amorphous lanthanum-aluminum-oxygen (20 at.% La, 20 at.% Al and 60 at.% O), Pb_{Al} defect, mean over sites by DFT-HSE06 (remark: this method missed its lab check; a learned potential made the glass) -> vertical level above valence band (charge -1 to 0) 0.58 eV, vertical level below conduction band (charge -1 to 0) 4.69 eV
NiMnLaSi2 (I-4m2) by DFT-r2SCAN (remark: metallic, and in good metals electrons carry most of the heat) -> bulk over shear modulus 1.63, longitudinal sound speed 5.82 km/s, transverse sound speed 3.38 km/s, mean sound speed 3.75 km/s, Debye temperature 431 K, minimum lattice thermal conductivity 1.0 W/(m K)
NiMo5Ta6 (Immm) by DFT-r2SCAN -> computed band gap with spin-orbit coupling 0.00 eV
TaPt2S3TeSe2 (Cm) by rev-vdW-DF2 -> density of states within about 0.4 eV of the Fermi level 0.379 states/eV per atom
V6GeSb (Pm-3) by DFT-r2SCAN -> colour CIELAB (L*) 82, colour CIELAB (a*) 0.00, colour CIELAB (b*) 2, colour CIELAB (C*) 2
cubic BaMoO3(100) on cubic CaS(100) by r²SCAN+rVV10 -> shortest distance across 2.46 Å, interface dipole -0.0599 eV
C2Cl3N (Cmc2_1), at 3 GPa by DFT (LDA) -> volume 16 Å³ per atom
SnCaFr2Cl6 (Fm-3m) by r²SCAN+rVV10 -> electron density of states mass 1.9 m_e, effective density of conduction states at 300 K 6.5e+19 per cm³, distance to the next conduction band 0.30 eV, hole mass 1.4 m_e, hole density of states mass 3.5 m_e, effective density of valence states at 300 K 1.7e+20 per cm³
Fe17Ce2N3 (R-3m) by DFT-r2SCAN -> volume 13 Å³ per atom
GaZnLi3 (P2_1/m) by DFT-r2SCAN -> interband ε2 (0.5 eV) 28, interband ε2 (0.75 eV) 33, interband ε2 (1 eV) 26, interband ε2 (1.25 eV) 17, interband ε2 (1.5 eV) 11, interband ε2 (2 eV) 8.6
CsHB2P2O9 (P21/c) by DFT-r2SCAN -> electron density of states mass 0.53 m_e, effective density of conduction states at 300 K 9.7e+18 per cm³, distance to the next conduction band 0.80 eV, hole mass 30 m_e, hole density of states mass 23 m_e, effective density of valence states at 300 K 2.7e+21 per cm³
Mg8Ni (I4/mmm) by DFT-r2SCAN -> nearest neighbours (Mg–Ni) 2.75 Å, nearest neighbours (Mg–Mg) 2.98 Å